r²SCAN+D4 gives MgHg4STe4 [No. 119] a volume of the unit cell of 653.8 Å³, a number of formula units Z of 2 and a volume per atom of 32.69 Å³.
DFT-LDA predicts that Pt2LaZn [No. 123] has a volume of the unit cell (4 atoms) of 72.28 Å³.
r2SCAN meta-GGA gives orthorhombic palladium monogermanide a volume of the unit cell (8 atoms) of 129.1 Å³ and a volume per atom of 16.14 Å³.
r²SCAN+U predicts that Sr2Cu(PO4)2 [No. 12] has a volume of the unit cell (26 atoms) of 369.7 Å³.
r²SCAN+D3(BJ) predicts that ZrTiSnS6 [No. 146] has a volume of the unit cell (hexagonal axes) of 587.5 Å³ and a number of atoms in the cell of 27.
HSE06 hybrid DFT gives Na2RuClBr5 [No. 107] a volume of the unit cell of 619.2 Å³ and a number of formula units Z of 2.
EAM (force field) gives Ta5Al [No. 65] (remark: doubtful: it relaxed to a cell whose proportions differ from the given one's by over 8%) a volume of the unit cell of 217.8 Å³ and a number of formula units Z of 2.
MACE-MPA-0 (machine-learned potential) predicts that CdMg3O4 [No. 38] has a volume of the unit cell of 222.8 Å³ and a number of formula units Z of 2.
DFT-LDA predicts that SbTaC2 [R3m] has a volume of the unit cell (hexagonal axes, Z = 3) of 217.8 Å³ and a volume per atom of 18.15 Å³.
HSE12s gives YAg2Ga2 [No. 139] a volume of the unit cell (10 atoms) of 199.2 Å³.
SevenNet-l3i5 (machine-learned potential) gives YNi2Zn3 [No. 191] a volume of the unit cell of 94.39 Å³, a number of formula units Z of 1 and a volume per atom of 15.73 Å³.
HSE06 hybrid DFT gives AuRhS2 [No. 13] a volume of the unit cell (8 atoms) of 147.4 Å³ and a volume per atom of 18.43 Å³.